Computed values

Zn₅Ni₂Li (P4/mmm, tetragonal) / r2SCAN / density ρ 7.58 g/cc / cohesive energy 2.46 eV/atom / DOS at EF 0.33 per eV per atom
BaSF (C2/m, monoclinic) / PBE / density ρ 4.47 g/cc / E_hull (compound itself excluded from the hull) 12 meV per atom / cohesive energy 4.70 eV/atom
Ni₃Co₃W₂ (P6₃/mmc, hexagonal) / r2SCAN / density ρ 13.09 g/cc / E_hull (compound itself excluded from the hull) 129 meV per atom / cohesive energy 5.41 eV/atom / DOS at EF 0.55 per eV per atom
NiNaH₃ (Pm3̄m, cubic) / r2SCAN / density ρ 3.62 g/cc / E_hull (compound itself excluded from the hull) -11 meV per atom / cohesive energy 2.78 eV/atom
3R-CuLaO₂ / r2SCAN / density ρ 5.38 g/cc / E_hull (compound itself excluded from the hull) 19 meV per atom / cohesive energy 5.87 eV/atom
Cs2I3 (P4/mmm) / r2SCAN+rVV10 / density ρ 4.33 g/cc / E_hull (compound itself excluded from the hull) 42 meV per atom / cohesive energy 2.60 eV/atom
CrV2O4 (I41md) / r2SCAN / density ρ 5.36 g/cc / E_hull (compound itself excluded from the hull) 56 meV per atom / cohesive energy 5.87 eV/atom
VNBr₂ (C2/m, monoclinic) / r2SCAN+rVV10 / density ρ 4.11 g/cc
AgK₂H₃ (Cmce, orthorhombic) / r2SCAN / density ρ 2.82 g/cc / E_hull (compound itself excluded from the hull) -15 meV per atom / cohesive energy 2.14 eV/atom
ordered LiIn₀.₅Ga₀.₅ (F4̄3m, cubic) / PBE / density ρ 4.59 g/cc / E_hull (compound itself excluded from the hull) 26 meV per atom / cohesive energy 2.32 eV/atom / DOS at EF 0.17 per eV per atom
HgLi₂O₂ (I4/mmm, tetragonal) / r2SCAN / density ρ 5.86 g/cc / cohesive energy 3.34 eV/atom
Th₃Y₄Te₁₂ (C2/m, monoclinic) / r2SCAN+rVV10 / density ρ 6.08 g/cc / cohesive energy 5.01 eV/atom
Ba₃TiO₆ (P4/mmm, tetragonal) / r2SCAN / density ρ 5.67 g/cc / E_hull (compound itself excluded from the hull) 51 meV per atom / cohesive energy 5.66 eV/atom
BiHgS2Cl (P21/m) / vdW-DF3-opt2 / density ρ 6.56 g/cc
fluorite-type BaF₂, uniaxial strain ε = +1.2% along [001] / PBEsol / density ρ 4.952 g/cc / mean nearest-neighbour (NN) spacing 2.673 angstrom / d_min(F–first shell) 2.673 angstrom / longest center-to-vertex distance in the F coordination polyhedron 2.673 angstrom / average transverse strain -0.383 %; vs experimental value: unstrained BaF2 (Fm-3m): density 4.83 g/cm³ (293 K)
Mn₃MgLi₂N₃ (P2₁/m, monoclinic) / r2SCAN / density ρ 4.19 g/cc / E_hull (compound itself excluded from the hull) 102 meV per atom / cohesive energy 3.73 eV/atom
Fe₂BaSe₂S₂ (Cm, monoclinic) / r2SCAN / density ρ 4.53 g/cc / E_hull (compound itself excluded from the hull) 6 meV per atom / cohesive energy 4.28 eV/atom
SnCoO₃ (R3c, rhombohedral) / r2SCAN / density ρ 6.69 g/cc / E_hull (compound itself excluded from the hull) 66 meV per atom / cohesive energy 4.83 eV/atom
PdScY (P6̄2m, hexagonal) / PBE / density ρ 5.73 g/cc / E_hull (compound itself excluded from the hull) 6 meV per atom / cohesive energy 4.64 eV/atom / DOS at EF 1.26 per eV per atom
AgSbSBr₂ (Cmcm, orthorhombic) / optB86b-vdW / density ρ 5.52 g/cc / E_hull (compound itself excluded from the hull) 14 meV per atom
Y₄SrBa₂O₉ (R32, rhombohedral) / r2SCAN / density ρ 5.37 g/cc / E_hull (compound itself excluded from the hull) 12 meV per atom / cohesive energy 6.49 eV/atom
NbSCl₃ (Cm, monoclinic) / r2SCAN+D4 / density ρ 3.01 g/cc / E_hull (compound itself excluded from the hull) 81 meV per atom
NbNaSe₂ (P6̄m2, hexagonal) / r2SCAN / density ρ 5.53 g/cc / cohesive energy 4.32 eV/atom
In₂CuTlSe₄ (R3m, rhombohedral) / r2SCAN / density ρ 6.74 g/cc / cohesive energy 3.18 eV/atom